DFT results

Q: What does r2SCAN+rVV10 with HSE06 band edges give for 4H SiC(10-10) on P42/mnm TiO2(110)?
A: The valence band step from TiO2 to SiC is 2.16 eV and the conduction band step from TiO2 to SiC is 1.92 eV.

Task: estimate the r2SCAN+rVV10 with HSE06 band edges result for SnSe (100) [Pnma] on an InP (110) substrate.
Answer: valence band step from InP to SnSe 0.313 eV and conduction band step from InP to SnSe -0.0862 eV

Q: What does r2SCAN+rVV10 with HSE06 band edges give for I-42d AgInTe2(001) on P-3m1 HfSe2(0001)?
A: The valence band step from HfSe2 to AgInTe2 is 0.06 eV and the conduction band step from HfSe2 to AgInTe2 is -0.14 eV.

Q: What does r2SCAN+rVV10 with dielectric-dependent hybrid r2SCAN band edges give for ZnSnSb2 (110) on an AgInTe2 (110) substrate (remark: not checked against measurements)?
A: The valence band step from AgInTe2 to ZnSnSb2 is 0.56 eV and the conduction band step from AgInTe2 to ZnSnSb2 is -0.05 eV.

Q: What does r2SCAN+rVV10 with HSE06 band edges give for Sc2Se3 (001) on a SnS2 (0001) substrate?
A: The valence band step from SnS2 to Sc2Se3 is 1.97 eV and the conduction band step from SnS2 to Sc2Se3 is 0.94 eV.

Q: What does r2SCAN+rVV10 with HSE06 band edges give for ZnTe (110) on a CaF2 (110) substrate?
A: The valence band step from CaF2 to ZnTe is 5.30 eV and the conduction band step from CaF2 to ZnTe is -2.16 eV.

Task: estimate the r2SCAN+rVV10 with HSE06 band edges result for PdS2 (001) on a TlBr (100) substrate.
Answer: valence band step from TlBr to PdS2 -0.23 eV and conduction band step from TlBr to PdS2 -1.17 eV

Q: What does r2SCAN+rVV10 with HSE06 band edges give for Lu2WO6 (001) on a rhombohedral LaAlO3 (11-20) substrate?
A: The valence band step from LaAlO3 to Lu2WO6 is -0.78 eV and the conduction band step from LaAlO3 to Lu2WO6 is -1.28 eV.

Task: estimate the r2SCAN+rVV10 with HSE06 band edges result for CaHI (001) on a Si (100) substrate.
Answer: valence band step from Si to CaHI -1.26 eV and conduction band step from Si to CaHI 1.54 eV

Q: What does r2SCAN+rVV10 with HSE06 band edges give for P63/mmc CuScO2(10-10) on P63/mmc BN(0001)?
A: The valence band step from BN to CuScO2 is 1.21 eV and the conduction band step from BN to CuScO2 is -0.65 eV.

Task: estimate the r2SCAN+rVV10 with HSE06 band edges result for AgAlS2 (110) on a ZnF2 (110) substrate.
Answer: valence band step from ZnF2 to AgAlS2 3.94 eV and conduction band step from ZnF2 to AgAlS2 0.978 eV

Task: estimate the r2SCAN+rVV10 with HSE06 band edges result for GaP (110) on a TiO2 (112) [I41/amd] substrate, fit 2.
Answer: valence band step from TiO2 to GaP 3.02 eV and conduction band step from TiO2 to GaP 1.64 eV

Task: estimate the r2SCAN+rVV10 with HSE06 band edges result for Dy2O3 (110) on a Gd2O3 (110) substrate (remark: 4f levels left out).
Answer: valence band step from Gd2O3 to Dy2O3 -0.05 eV and conduction band step from Gd2O3 to Dy2O3 0.05 eV

Task: estimate the r2SCAN+rVV10 with HSE06 band edges result for BaF2 (110) on a ZnF2 (110) substrate.
Answer: valence band step from ZnF2 to BaF2 0.0543 eV and conduction band step from ZnF2 to BaF2 2.74 eV

Q: What does HSE06 give for MgGeAs2 (110) on an AlAs (110) substrate (remark: not checked against measurements)?
A: The valence band step from AlAs to MgGeAs2 is 0.22 eV and the conduction band step from AlAs to MgGeAs2 is -0.23 eV.

Task: estimate the r2SCAN+rVV10 with dielectric-dependent hybrid r2SCAN band edges result for AgInSe2 (110) on a CuGaTe2 (110) substrate (remark: not checked against measurements).
Answer: valence band step from CuGaTe2 to AgInSe2 -0.86 eV and conduction band step from CuGaTe2 to AgInSe2 -0.95 eV